* Ta2MoCo9 (#164): EAM (force field) conventional cell volume 147.4 Å³, number of atoms in the cell 12
* UVF6 (#225): r2SCAN+U conventional cell volume (Z = 4) 617.3 Å³, volume per atom 19.29 Å³
* Sn2WO6 (P3): r2SCAN+rVV10 conventional cell volume 127.6 Å³, number of atoms in the cell 9, volume per atom 14.18 Å³
* NiCu2Pt (#123): vdW-DF-C09 conventional cell volume (Z = 1) 48.55 Å³, volume per atom 12.14 Å³
* BSF (#160): rev-vdW-DF2 conventional cell volume (hexagonal axes, Z = 3) 123.8 Å³, volume per atom 13.76 Å³
* ilmenite LiNbO3: r2SCAN+D3(BJ) conventional cell volume (hexagonal axes) 328.2 Å³, number of formula units Z 6, volume per atom 10.94 Å³
* Sc4Sb4Se3S (#107): r²SCAN conventional cell volume 547.8 Å³, number of formula units Z 2, volume per atom 22.82 Å³
* RuCo (#8): PBEsol conventional cell volume 141.0 Å³, number of formula units Z 6
* In4NAs2Bi (#82): r2SCAN+SOC conventional cell volume (16 atoms) 425.9 Å³, volume per atom 26.62 Å³
* TlScF6 (R-3): TM conventional cell volume (hexagonal axes, Z = 3) 341.9 Å³
* Hf3Ta3Ir10 (P2/m): r²SCAN conventional cell volume 255.1 Å³, number of atoms in the cell 16
* LiNa2CuSe2 (#187): r²SCAN conventional cell volume 119.4 Å³, number of atoms in the cell 6